DFT results

Crystal  Space group  Theory  Result
rock-salt HfN  Fm-3m  revPBE  cell volume 95.55 Å³; number of formula units Z 4
Al₃Ga₄PAs₆  R3m  DFT-PBEsol  cell volume (hexagonal axes, 42 atoms) 941.6 Å³; volume per atom 22.42 Å³
TiVSi₄  F222  SevenNet-l3i5 (machine-learned potential)  cell volume 318.8 Å³; number of atoms in the cell 24; volume per atom 13.28 Å³
CuNi₂Ir  Cmcm  MACE-MPA-0 (machine-learned potential)  cell volume (16 atoms) 195.0 Å³